Calculated properties

Within r²SCAN+rVV10, monoclinic HfMgK2Se4 (space group #10) is found to have a ΔE_hull of 10 meV atom⁻¹, a cohesion energy of 4.20 eV atom⁻¹, a volumetric mass density of 4.84 g/cc and a formation energy with SOC of -1.550 eV atom⁻¹.

Within r²SCAN, cubic CuNaFr2F6 (space group #225) is found to have a ΔE_hull of 0.0 meV atom⁻¹, a volumetric mass density of 6.28 g/cc and a formation energy with SOC of -2.516 eV atom⁻¹.

tetragonal Ga2CaSiN4 (space group #121) was studied in r²SCAN, where its ΔE_hull equals 118 meV atom⁻¹, its cohesion energy equals 4.88 eV atom⁻¹ and its volumetric mass density equals 4.68 g/cc.

Within r²SCAN+U, orthorhombic Al2GdCeO6 (space group #44) is found to have a ΔE_hull of 11 meV atom⁻¹ and a volumetric mass density of 7.04 g/cc.

Within r²SCAN, monoclinic MoLaN3 (space group #15) is found to have a ΔE_hull of 0.0 meV atom⁻¹, a cohesion energy of 5.89 eV atom⁻¹ and a volumetric mass density of 5.63 g/cc.

monoclinic MnAsF2 (space group #6) was studied in r²SCAN+U+rVV10, where its ΔE_hull equals 212 meV atom⁻¹ and its volumetric mass density equals 3.79 g/cc.

Within r²SCAN, orthorhombic GaCuFrF6 (space group #74) is found to have a ΔE_hull of 0.0 meV atom⁻¹, a volumetric mass density of 5.65 g/cc and a formation energy with SOC of -2.634 eV atom⁻¹.

Rb2Cd3(SO4)3(OH)2·2H2O (space group Cmc21) was studied in r²SCAN, where its ΔE_hull equals 12 meV atom⁻¹, its cohesion energy equals 3.93 eV atom⁻¹ and its volumetric mass density equals 3.75 g/cc.

Within r²SCAN+rVV10, orthorhombic AlK2RbAs2 (space group #72) is found to have a ΔE_hull of 23 meV atom⁻¹, a cohesion energy of 2.73 eV atom⁻¹ and a volumetric mass density of 2.95 g/cc.

orthorhombic Ga2Se3 (space group Imm2) was studied in r²SCAN+rVV10, where its ΔE_hull equals 7 meV atom⁻¹, its cohesion energy equals 3.52 eV atom⁻¹ and its volumetric mass density equals 5.07 g/cc. Experimentally, Ga2Se3 (phase not stated) has a cohesive energy of 3.37 eV per atom (heats of formation).

monoclinic TlKRb2F6 (space group #12) was studied in r²SCAN, where its ΔE_hull equals 0.0 meV atom⁻¹, its cohesion energy equals 3.63 eV atom⁻¹, its volumetric mass density equals 4.49 g/cc and its formation energy with SOC equals -2.646 eV atom⁻¹.

monoclinic PuPbCs2O6 (space group #12) was studied in r²SCAN, where its ΔE_hull equals 71 meV atom⁻¹, its cohesion energy equals 4.39 eV atom⁻¹, its volumetric mass density equals 7.65 g/cc and its formation energy with SOC equals -1.973 eV atom⁻¹.

orthorhombic UCdCsTe3 (space group #63) was studied in r²SCAN+rVV10, where its ΔE_hull equals 0.0 meV atom⁻¹, its cohesion energy equals 3.65 eV atom⁻¹, its volumetric mass density equals 6.24 g/cc and its formation energy with SOC equals -1.012 eV atom⁻¹.

Within r²SCAN+rVV10, triclinic AgBrF3 (space group #1) is found to have a ΔE_hull of 87 meV atom⁻¹, a cohesion energy of 2.44 eV atom⁻¹ and a volumetric mass density of 4.62 g/cc.

Within r²SCAN+rVV10, trigonal Ba6N3IBr2 (space group #164) is found to have a ΔE_hull of 1 meV atom⁻¹, a cohesion energy of 4.11 eV atom⁻¹, a volumetric mass density of 5.39 g/cc and a formation energy with SOC of -1.431 eV atom⁻¹.

cubic Ga4Mn3AcO12 (space group #204) was studied in r²SCAN+U, where its ΔE_hull equals 23 meV atom⁻¹, its volumetric mass density equals 6.91 g/cc and its formation energy with SOC equals -2.323 eV atom⁻¹.

Li6CoO4 (space group P42/nmc) was studied in r²SCAN+U, where its ΔE_hull equals 0.0 meV atom⁻¹ and its volumetric mass density equals 2.80 g/cc.

monoclinic SnCs2P2Se6 (space group #14) was studied in r²SCAN+rVV10, where its ΔE_hull equals 0.0 meV atom⁻¹, its cohesion energy equals 3.29 eV atom⁻¹, its volumetric mass density equals 4.22 g/cc and its formation energy with SOC equals -0.716 eV atom⁻¹. In the lab, SnCs2P2Se6 (monoclinic) shows a density of 4.277 g/cm³ (100 K, calculated from X-ray cell).

Within r²SCAN, Rb3CaCd2F9 (space group P-3m1) is found to have a ΔE_hull of 0.0 meV atom⁻¹, a cohesion energy of 4.01 eV atom⁻¹ and a volumetric mass density of 4.42 g/cc.

Within r²SCAN, RbScSn2F8 (space group P-1) is found to have a ΔE_hull of 47 meV atom⁻¹, a cohesion energy of 4.64 eV atom⁻¹, a volumetric mass density of 4.11 g/cc and a formation energy with SOC of -3.109 eV atom⁻¹.

Within r²SCAN, monoclinic PtAgO2 (space group #12) is found to have a ΔE_hull of 51 meV atom⁻¹, a cohesion energy of 3.99 eV atom⁻¹, a volumetric mass density of 10.57 g/cc and a formation energy with SOC of -0.442 eV atom⁻¹.

Within r²SCAN+rVV10, rhombohedral In3CaTl3I8 (space group #166) is found to have a ΔE_hull of 49 meV atom⁻¹, a cohesion energy of 2.75 eV atom⁻¹, a volumetric mass density of 5.12 g/cc and a formation energy with SOC of -0.780 eV atom⁻¹.

FrK3Se2 (space group Pmc21) was studied in r²SCAN+rVV10, where its ΔE_hull equals 17 meV atom⁻¹, its volumetric mass density equals 3.81 g/cc and its formation energy with SOC equals -1.280 eV atom⁻¹.

Within r²SCAN+U, Fe5Sm3O12 garnet (remark: 4f levels left out) is found to have a ΔE_hull of 0.0 meV atom⁻¹, a volumetric mass density of 6.21 g/cc and a non-4f contribution to the total magnetic moment of 5 μB per formula unit. When Fe5Sm3O12 (Ia-3d) is measured, the density is 6.24 g/cm³ (garnet).